DFT results

Cmc21 BaMgF4(010) on I4/mmm Ba2ZnN2(110) by r²SCAN+rVV10 with HSE06 band edges → valence offset (film less substrate) -6.49 eV, conduction offset (film less substrate) 1.79 eV
CdTe(110) [F$\bar{4}$3m]/BP(110) [F$\bar{4}$3m] interface by r²SCAN+rVV10 with HSE06 band edges → valence offset (film less substrate) -0.282 eV, conduction offset (film less substrate) -0.941 eV
I41/a CaZnF4(112) on C2/c SrSiO3(10-1) by r²SCAN+rVV10 with HSE06 band edges → valence offset (film less substrate) -2.05 eV, conduction offset (film less substrate) -0.688 eV
BaTiO$_3$(11$\bar{2}$0) [R3m]/SrS(100) [Fm$\bar{3}$m] interface by r²SCAN+rVV10 with HSE06 band edges → valence offset (film less substrate) -1.49 eV, conduction offset (film less substrate) -1.24 eV
CdS(11$\bar{2}$0) [P6$_3$mc]/Ag$_2$BaSnS$_4$(001) [I222] interface by r²SCAN+rVV10 with HSE06 band edges → valence offset (film less substrate) -1.35 eV, conduction offset (film less substrate) -0.477 eV
KCuO$_2$(010) [Cmcm]/CaI$_2$(0001) [P$\bar{3}$m1] interface by r²SCAN+rVV10 with HSE06 band edges → valence offset (film less substrate) 2.05 eV, conduction offset (film less substrate) 0.711 eV
CaSe(100) [Fm$\bar{3}$m]/AlInAs$_2$(001) [P$\bar{4}$m2] [zincblende (100)] interface by r²SCAN+rVV10 with HSE06 band edges → valence offset (film less substrate) -1.22 eV, conduction offset (film less substrate) 0.232 eV
RbCl(100) [Fm$\bar{3}$m]/Ba$_4$As$_2$O(001) [I4/mmm] interface by r²SCAN+rVV10 with HSE06 band edges → valence offset (film less substrate) -4.13 eV, conduction offset (film less substrate) 1.03 eV
Imma MgB7(001) on Fm-3m ZrO2(111) by r²SCAN+rVV10 with HSE06 band edges → valence offset (film less substrate) 1.90 eV, conduction offset (film less substrate) -0.942 eV
F-43m GaAs(111)B on F-43m AlP(111)A, fit 3 by HSE06 (remark: not checked against measurements) → valence offset (film less substrate) 1.19 eV
MnF$_2$(100) [P4$_2$/mnm]/SrBiO$_3$(010) [P2$_1$/c] interface by r²SCAN+rVV10 with HSE06 band edges → valence offset (film less substrate) -1.11 eV, conduction offset (film less substrate) 2.61 eV
F-43m AlSb(110) on P42/nmc HfO2(100) by r²SCAN+rVV10 with HSE06 band edges → valence offset (film less substrate) 4.56 eV, conduction offset (film less substrate) -0.19 eV
ZrO$_2$(100) [P4$_2$/nmc]/BiO$_2$(100) [C2/c] interface by r²SCAN+rVV10 with HSE06 band edges → valence offset (film less substrate) -0.205 eV, conduction offset (film less substrate) 3.18 eV
CuAlS$_2$(101) [I$\bar{4}$2d]/ZnGeP$_2$(101) [I$\bar{4}$2d] interface, lattice match 2 by r²SCAN+rVV10 with HSE06 band edges (remark: this method missed its lab check) → valence offset (film less substrate) -0.77 eV
CdF$_2$(110) [Fm$\bar{3}$m]/ZnF$_2$(100) [P4$_2$/mnm] interface, lattice match 3 by r²SCAN+rVV10 with HSE06 band edges → valence offset (film less substrate) -0.855 eV, conduction offset (film less substrate) -1.78 eV
InF$_3$(01$\bar{1}$2) [R$\bar{3}$c]/HfO$_2$(011) [Pbca] interface by r²SCAN+rVV10 with HSE06 band edges → valence offset (film less substrate) -2.48 eV, conduction offset (film less substrate) -2.05 eV
CuInSe$_2$(110) [I$\bar{4}$2d]/BeTe(110) [F$\bar{4}$3m] interface by r²SCAN+rVV10 → valence offset (film less substrate) 0.14 eV
BaSiN$_2$(010) [Cmce]/AlSb(110) [F$\bar{4}$3m] interface by r²SCAN+rVV10 with HSE06 band edges → valence offset (film less substrate) 0.57 eV, conduction offset (film less substrate) 3.15 eV
P4/nmm CaHCl(001) on C2/c SrAl4O7(110) by r²SCAN+rVV10 with HSE06 band edges → valence offset (film less substrate) 0.62 eV, conduction offset (film less substrate) -0.05 eV
GeO$_2$(110) [P4$_2$/mnm]/C(110) [Fd$\bar{3}$m] interface by r²SCAN+rVV10 with HSE06 band edges → valence offset (film less substrate) -1.44 eV, conduction offset (film less substrate) -2.99 eV
ZnSiN$_2$(010) [Pna2$_1$]/Si(110) [Fd$\bar{3}$m] interface by r²SCAN+rVV10 with HSE06 band edges → valence offset (film less substrate) -2.33 eV, conduction offset (film less substrate) 1.43 eV
Ba$_3$GeO(010) [Pnma]/CaWO$_4$(001) [I4$_1$/a] interface by r²SCAN+rVV10 with HSE06 band edges → valence offset (film less substrate) 5.07 eV, conduction offset (film less substrate) 0.07 eV
BeTe(110) [F$\bar{4}$3m]/InF$_3$(01$\bar{1}$2) [R$\bar{3}$c] interface by r²SCAN+rVV10 with HSE06 band edges → valence offset (film less substrate) 5.69 eV, conduction offset (film less substrate) 1.63 eV
As$_2$Te$_3$(001) [C2/m]/CaH$_2$(001) [Pnma] interface by r²SCAN+rVV10 with HSE06 band edges → valence offset (film less substrate) 1.13 eV, conduction offset (film less substrate) -2.33 eV